Simulation summary

When N_i in Al2SiO5 glass (avg. over sites, E_F = 0 at the VBM, N2 molecule reference) is calculated with hybrid DFT (HSE06) (remark: this method failed its lab check; a learned potential made the glass; HSE06 spreads holes too much in silica), the formation energy (charge +1) is 1.94 eV, the formation energy (charge 0) is 3.77 eV, the formation energy (charge -1) is 6.75 eV and the formation energy (charge -2) is 10.12 eV.
When Ta_Si in SiO2 glass (site-averaged, E_F at the VBM, referenced to bcc Ta and elemental Si) is calculated with DFT (r2SCAN) (remark: the same calculation in HSE06 failed its lab check; a learned potential made the glass), the formation energy (charge +1) is -1.70 eV, the formation energy (charge 0) is 2.08 eV and the formation energy (charge -1) is 7.22 eV.